## NaLiNb2O6 in R3
DFT-PBE results
unit cell volume (hexagonal axes, 30 atoms): 352.8 Å³